Simulation summary

Formula, Symmetry, Method, Result
Ti-Cu-Ga compound Ti5Cu8Ga3, Pm-3m, "PBEsol, quasi-harmonic to first order, at constant pressure, with the electrons' part, if any", constant-pressure heat capacity at 300 K calculated with PBEsol 394 J/(mol K)
hafnium zirconium tin carbide (Hf3ZrSn2C2), P3m1, DFT (r2SCAN), E above hull 14 meV per atom; cohesion energy 6.66 eV per atom; DOS(EF) 0.37 per eV per atom; Sommerfeld parameter γ from the bare DOS at EF 7.04 mJ/(mol K²); mass density 10.53 g/cm³; SOC-corrected formation energy -0.846 eV per atom
La-Pt-Bi compound La3PtBi, Pnma, r2SCAN+rVV10, E above hull 41 meV per atom; cohesion energy 5.29 eV per atom; DOS(EF) 0.76 per eV per atom; Sommerfeld parameter γ from the bare DOS at EF 8.95 mJ/(mol K²); mass density 8.47 g/cm³; SOC-corrected formation energy -1.008 eV per atom
hafnium nickel palladium arsenide (Hf3Ni3PdAs4), Pm, DFT (r2SCAN), E above hull 20 meV per atom; cohesion energy 5.22 eV per atom; DOS(EF) 0.12 per eV per atom; Sommerfeld parameter γ from the bare DOS at EF 3.1 mJ/(mol K²); mass density 10.37 g/cm³; SOC-corrected formation energy -0.795 eV per atom
Mo1 Na2 O6 Se1, P213, DFT (r2SCAN), heat capacity at 50 K and constant volume 41 J/(mol K); heat capacity at 100 K and constant volume 97 J/(mol K); heat capacity at 200 K and constant volume 159 J/(mol K); heat capacity at 298 K and constant volume 191 J/(mol K); heat capacity at 600 K and constant volume 229 J/(mol K); heat capacity at 1000 K and constant volume 242 J/(mol K)
NiGe, P63/mmc, PBEsol+DMFT, Sommerfeld constant 2.756 mJ/(mol K²)
Ni-Pt-Zn compound Ni3Pt2Zn4, C2/m, DFT (r2SCAN), E above hull 60 meV per atom; cohesion energy 3.81 eV per atom; DOS(EF) 0.47 per eV per atom; Sommerfeld parameter γ from the bare DOS at EF 9.99 mJ/(mol K²); mass density 12.02 g/cm³; SOC-corrected formation energy -0.334 eV per atom
TiNiRu5, P4/mmm, PBEsol+DMFT, Sommerfeld constant 26.047 mJ/(mol K²)
Cu2 Ge1 Ni1 O4, Fmm2, r2SCAN+U, E above hull 217 meV per atom; DOS(EF) 0.13 per eV per atom; Sommerfeld parameter γ from the bare DOS at EF 2.40 mJ/(mol K²); mass density 5.78 g/cm³
La1 Si1 Te3, R-3, "r2SCAN+rVV10, harmonic, at constant volume", r2SCAN harmonic phonon heat capacity at 298 K 117.5 J/(mol K)
Mn-Fe compound MnFe, C2/m, DFT (r2SCAN), E above hull 106 meV per atom; cohesion energy 3.84 eV per atom; DOS(EF) 0.65 per eV per atom; Sommerfeld parameter γ from the bare DOS at EF 3.06 mJ/(mol K²); mass density 7.08 g/cm³
calcium indium titanium oxide (CaIn2TiO6), R3, DFT (r2SCAN), heat capacity at 50 K and constant volume 26 J/(mol K); heat capacity at 100 K and constant volume 77 J/(mol K); heat capacity at 200 K and constant volume 156 J/(mol K); heat capacity at 298 K and constant volume 196 J/(mol K); heat capacity at 600 K and constant volume 234 J/(mol K); heat capacity at 1000 K and constant volume 243 J/(mol K)